At the r²SCAN+rVV10 level, NaPdH2F8 [#2] shows an effective density of valence states at 300 K of 7.2e+20 per cm³, a distance to the next valence band of its spin of 0.12 eV and a distance to the valence top of the other spin of 0.15 eV.

At the r²SCAN+rVV10 level, Rb3LiPa3S8 [R-3m] shows an effective density of valence states at 300 K of 6.5e+20 per cm³, a distance to the next valence band of its spin of 0.00 eV and a distance to the valence top of the other spin of 1.96 eV.

According to r²SCAN+rVV10, C30H30Gd2N2O16 [P-1] has an effective density of valence states at 300 K of 4.9e+20 per cm³, a distance to the next valence band of its spin of 0.02 eV and a distance to the valence top of the other spin of 0.03 eV.

According to r²SCAN, Ra2Cu(OH)6 [#14] has an effective density of valence states at 300 K of 2.4e+20 per cm³, a distance to the next valence band of its spin of 0.00 eV and a distance to the valence top of the other spin of 0.78 eV.

According to r²SCAN+U, SrFeNpO5 [#15] has an effective density of valence states at 300 K of 6.4e+20 per cm³, a distance to the next valence band of its spin of 0.00 eV and a distance to the valence top of the other spin of 0.87 eV.

According to r²SCAN+U, KCr(C2O4)2·2H2O [#12] has an effective density of valence states at 300 K of 5.1e+20 per cm³, a distance to the next valence band of its spin of 0.17 eV and a distance to the valence top of the other spin of 0.29 eV.

According to r²SCAN+U, LiMn3CrO8 [#160] has an effective density of valence states at 300 K of 3.8e+20 per cm³, a distance to the next valence band of its spin of 0.04 eV and a distance to the valence top of the other spin of 1.28 eV.

At the r²SCAN+rVV10 level, Rb2NpI4Br2 [#12] shows an effective density of valence states at 300 K of 3.8e+19 per cm³, a distance to the next valence band of its spin of 0.03 eV and a distance to the valence top of the other spin of 0.15 eV.

According to r²SCAN, RbK2PtO2 [#58] has an effective density of valence states at 300 K of 6.7e+20 per cm³, a distance to the next valence band of its spin of 0.00 eV and a distance to the valence top of the other spin of 0.26 eV.

At the r²SCAN+rVV10 level, Cs2CeScSe4 [#164] shows an effective density of valence states at 300 K of 9.3e+20 per cm³, a distance to the next valence band of its spin of 1.55 eV and a distance to the valence top of the other spin of 1.52 eV.

According to r²SCAN, EuCm3V4O16 [#21] has an effective density of valence states at 300 K of 1.2e+21 per cm³, a distance to the next valence band of its spin of 0.00 eV and a distance to the valence top of the other spin of 0.02 eV.

At the r²SCAN+U level, Na2LiMoCl6 [#146] shows an effective density of valence states at 300 K of 1.6e+20 per cm³, a distance to the next valence band of its spin of 0.09 eV and a distance to the valence top of the other spin of 1.02 eV.

At the r²SCAN level, Na3YNp2S6 [#12] shows an effective density of valence states at 300 K of 6.5e+19 per cm³, a distance to the next valence band of its spin of 0.00 eV and a distance to the valence top of the other spin of 2.15 eV.

According to r²SCAN, Na3MnCr3S8 [R-3m] has an effective density of valence states at 300 K of 5.5e+20 per cm³, a distance to the next valence band of its spin of 0.00 eV and a distance to the valence top of the other spin of 0.09 eV.

According to r²SCAN+U, Ba2FeV2O9 [#11] has an effective density of valence states at 300 K of 1.7e+20 per cm³, a distance to the next valence band of its spin of 0.14 eV and a distance to the valence top of the other spin of 0.20 eV.

At the r²SCAN+U level, CoGe2F6 [#15] shows an effective density of valence states at 300 K of 6.5e+20 per cm³, a distance to the next valence band of its spin of 0.00 eV and a distance to the valence top of the other spin of 0.02 eV.